At the HSE level, ScRh4Ga3 (space group R-3m) shows a cell volume (hexagonal axes, 24 atoms) of 338.3 Å³ and a volume per atom of 14.10 Å³. According to GGA-PBE, 2H delafossite silver indium oxide has a unit cell volume of 122.9 Å³ and a number of formula units Z of 2. At the r2SCAN+U level, UNi<sub>4</sub>O<sub>5</sub> (space group I4/m, #87) shows a volume of the conventional unit cell of 218.4 Å³, a number of atoms in the cell of 20 and a volume per atom of 10.92 Å³. At the r2SCAN+D4 level, mercury(II) molybdate (space group C2/c, #15) shows a unit cell volume of 325.9 Å³ and a number of atoms in the cell of 24. At the r²SCAN level, CuInCaS<sub>3</sub> (space group Cmcm, #63) shows a unit cell volume (24 atoms) of 474.4 Å³. At the r2SCAN+U+rVV10 level, V<sub>2</sub>MgI<sub>6</sub> (space group C2/m, #12) shows a volume of the conventional unit cell of 598.9 Å³ and a number of formula units Z of 2. According to r²SCAN, Pt<sub>4</sub>Hf<sub>3</sub>Sb<sub>4</sub> (space group P-43m, #215) has a volume of the unit cell of 252.9 Å³ and a number of formula units Z of 1. At the GFN1-xTB (tight binding) level, Al<sub>3</sub>In<sub>2</sub>P<sub>4</sub>Sb (space group R3m, #160) shows a conventional cell volume (hexagonal axes, 30 atoms) of 709.9 Å³. At the GGA-PBEsol level, PdCa<sub>17</sub>Ba<sub>9</sub>O<sub>27</sub> (space group P3m1, #156) shows a unit cell volume of 841.3 Å³, a number of formula units Z of 1 and a volume per atom of 15.58 Å³. At the GGA-PBEsol level, GaBNAs (space group Pmc2<sub>1</sub>, #26) shows a unit-cell volume (Z = 2) of 101.1 Å³ and a volume per atom of 12.64 Å³. At the r²SCAN level, orthorhombic TiLa<sub>2</sub>O<sub>5</sub> shows a cell volume of 495.7 Å³ and a number of atoms in the cell of 32. At the GGA-PBE level, WTiCN (space group P3m1, #156) shows a volume of the conventional unit cell (Z = 2) of 83.07 Å³. At the WC level, CuCNTe (space group R3m, #160) shows a unit cell volume (hexagonal axes) of 283.2 Å³, a number of atoms in the cell of 12 and a volume per atom of 23.60 Å³. At the PET-MAD-S 1.6 (machine-learned potential) level, hafnium phosphide (space group P6<sub>3</sub>/mmc, #194) shows a volume of the unit cell of 72.48 Å³ and a number of atoms in the cell of 4. According to r²SCAN, LaSr<sub>5</sub> (space group Amm2, #38) has a conventional cell volume (12 atoms) of 635.5 Å³. At the HSE level, Pd<sub>3</sub>LuB (space group Pm-3m, #221) shows a unit cell volume (Z = 1) of 77.33 Å³.